DFT results

Crystal  Space group  Method  Result
BiNiTe  #156  r²SCAN+rVV10  worst-axis resistivity scaling figure of merit ρ0 × λ 26.0 ×10⁻¹⁶ Ω m²
Y₅Al₂Sb₂  #64  r²SCAN+rVV10  worst-axis resistivity scaling figure of merit ρ0 × λ 104 ×10⁻¹⁶ Ω m²; transport spin polarisation 52 %
CaLa  #164  r2SCAN meta-GGA  worst-axis resistivity scaling figure of merit ρ0 × λ 36.7 ×10⁻¹⁶ Ω m²; transport spin polarisation 25 %
Y8AsP3S4  R-3m  r2SCAN meta-GGA  worst-axis resistivity scaling figure of merit ρ0 × λ 19.0 ×10⁻¹⁶ Ω m²
Ag₂PbAuBr₈  #10  r²SCAN+rVV10  worst-axis resistivity scaling figure of merit ρ0 × λ 121 ×10⁻¹⁶ Ω m²; transport spin polarisation -60 %
La₃TiSb₅  #193  r²SCAN+rVV10  worst-axis resistivity scaling figure of merit ρ0 × λ 55.7 ×10⁻¹⁶ Ω m²
Pd₂Pt₃Zn₃  #71  r2SCAN meta-GGA  worst-axis resistivity scaling figure of merit ρ0 × λ 22.4 ×10⁻¹⁶ Ω m²
Sr₂NiRhSn₄  #38  r2SCAN meta-GGA  worst-axis resistivity scaling figure of merit ρ0 × λ 24.3 ×10⁻¹⁶ Ω m²
LaRuGe₃  #107  r2SCAN meta-GGA  worst-axis resistivity scaling figure of merit ρ0 × λ 23.6 ×10⁻¹⁶ Ω m²
Mg₃Au₂  #139  r2SCAN meta-GGA  worst-axis resistivity scaling figure of merit ρ0 × λ 11.5 ×10⁻¹⁶ Ω m²
BaCaCu2Ga2  P-3m1  r2SCAN meta-GGA  worst-axis resistivity scaling figure of merit ρ0 × λ 63.1 ×10⁻¹⁶ Ω m²
Sc₃MgPd₂  #123  r2SCAN meta-GGA  worst-axis resistivity scaling figure of merit ρ0 × λ 19.5 ×10⁻¹⁶ Ω m²
TiPdZn  #194  r2SCAN meta-GGA  worst-axis resistivity scaling figure of merit ρ0 × λ 21.1 ×10⁻¹⁶ Ω m²
HfCoPd2  P4/mmm  r2SCAN meta-GGA  worst-axis resistivity scaling figure of merit ρ0 × λ 59.8 ×10⁻¹⁶ Ω m²
NiPt₂Zn₃  #123  r2SCAN meta-GGA  worst-axis resistivity scaling figure of merit ρ0 × λ 12.7 ×10⁻¹⁶ Ω m²
RhAuBi₄  #123  r²SCAN+rVV10  worst-axis resistivity scaling figure of merit ρ0 × λ 17.0 ×10⁻¹⁶ Ω m²